Q: What does r2SCAN+U give for Cs3Pu4Br12 [Im-3]?
A: The energy above hull is 2 meV/atom, the states at Fermi level is 0.67 per eV per atom, the unenhanced Sommerfeld coefficient is 29.8 mJ/(mol K²), the density is 4.75 g/cm³ and the states at Fermi level with spin-orbit coupling is 0.85 per eV per atom.

Q: What does r²SCAN give for Cu5In2S7 [C2]?
A: The energy above hull is 2 meV/atom, the cohesive energy is 3.71 eV/atom, the states at Fermi level is 0.58 per eV per atom, the unenhanced Sommerfeld coefficient is 19.3 mJ/(mol K²) and the density is 4.71 g/cm³.

Task: estimate the r²SCAN result for Hf5 Ru4 V1 [P4/mmm, #123].
Answer: energy above hull 0.0 meV/atom, cohesive energy 6.87 eV/atom, states at Fermi level 0.20 per eV per atom, unenhanced Sommerfeld coefficient 4.8 mJ/(mol K²), density 13 g/cm³ and formation energy with spin-orbit coupling -0.718 eV/atom

Task: estimate the PBEsol+DMFT result for Mn1 Ni1 Ta1 Ti1 [F4̄3m, #216].
Answer: electronic heat capacity coefficient γ 13.032 mJ/(mol K²)